Simulation summary

Compound  Space group  System  Method  Surface energy per unit area [J/m^2]
TaWTcC2N(001) slab  Amm2, No. 38  -  DFT (PBEsol)  2.42
TiIn2(114) slab  I4_1/amd, No. 141  -  r2SCAN meta-GGA  0.85
C6H12PN3(11-20) slab  R3m, No. 160  -  r2SCAN meta-GGA  0.05
TiMnPtAl(110) slab  F-43m, No. 216  4.2 Å slab  MACE-MPA-0 (machine-learned potential)  1.71
MgZn3Te4  I-42m  (103) surface  r²SCAN+rVV10  0.56
Ni2GeSi  P21/m  (111) surface, no spin  r2SCAN meta-GGA  1.55
Th2Cu2Sn  P4/mbm  (221) surface  r2SCAN meta-GGA  1.26
Sr3Al2As4(110) slab  C2/c, No. 15  Sr termination above As  r²SCAN+rVV10  0.88